We ran r2SCAN on ZnAl2Se4 (I-42m) and found that its unit cell volume is 335.6 Å³ and its number of formula units Z is 2.